| crystal | symmetry | theory | cell volume V (24 atoms) [Å³] | volume per atom [Å³] |
|---|---|---|---|---|
| Ag10InSn | C2/m | PBEsol | 420.1 | 17.50 |